DFT results

formula	symmetry	system	theory	remark	result
2H-copper indium oxide	-	In-on-Cu antisite defect (In<sub>Cu</sub>)	r2SCAN with HSE06 band edges	further charges may be stable	trap level E<sub>t</sub> − E<sub>v</sub> (+2/+1) 0.56 eV; trap depth E<sub>c</sub> − E<sub>t</sub> (+2/+1) 1.12 eV; trap level E<sub>t</sub> − E<sub>v</sub> (+1/0) 1.19 eV; donor ionization energy (+1/0) 0.49 eV
IrRuLa<sub>2</sub>B<sub>2</sub>	P2<sub>1</sub>	-	DFT-PBEsol	-	E<sub>form</sub> -0.5 eV per atom
NbHfCa<sub>2</sub>N<sub>4</sub>	P2/m	-	DFT-r2SCAN	-	C<sub>44</sub> 138 GPa; C<sub>55</sub> 135 GPa; C<sub>66</sub> 157 GPa; C<sub>15</sub> -11.3 GPa; C<sub>25</sub> 13.1 GPa; C<sub>35</sub> -1.9 GPa
Rb2SrPuBr6	P21/c	-	r2SCAN+U	-	electric field gradient (EFG) V<sub>zz</sub> at rubidium nuclei -1.56 ×10²¹ V/m²; (V<sub>xx</sub> − V<sub>yy</sub>)/V<sub>zz</sub> at the Rb site 0.59; Rb quadrupolar coupling constant C<sub>Q</sub> (absolute value) 5.03 MHz; highest nuclear quadrupole resonance frequency of rubidium 2.66 MHz; electric field gradient (EFG) V<sub>zz</sub> at strontium nuclei 0.60 ×10²¹ V/m²; (V<sub>xx</sub> − V<sub>yy</sub>)/V<sub>zz</sub> at the Sr site 0.88